Simulation summary

Crystal, Theory, Remark, Mass density (ρ) [g/cm3]
glassy IGZO (Zn:Ga:In = 67:26:7), r2SCAN+rVV10, a learned potential made the glass, 5.47